Computed values

silver zinc phosphate (P21/c, no. 14), native zinc interstitial / r2SCAN with HSE06 band edges (remark: further charges may be stable) / unpaired-spin count for q = +2: 0.00 / unpaired-spin count for q = +1: 1 / unpaired-spin count for q = 0: 0.00
Li8Ta2O9 (P-1, no. 2), native lithium interstitial / r2SCAN with HSE06 band edges (remark: further charges may be stable) / unpaired-spin count for q = +1: 0.00 / unpaired-spin count for q = 0: 1